{"compound": "Sb2O2Se", "space_group": "Immm", "method": "r²SCAN", "volume of the conventional unit cell [Å³]": 207.3, "number of formula units Z": 2}